Simulation summary

According to DFT (r2SCAN), an interstitial Al atom in GaTi8N4 (I4/m) (remark: for that concentration alone, with the framework broken) has an Al–host binding energy for a single guest atom of -1.93 eV.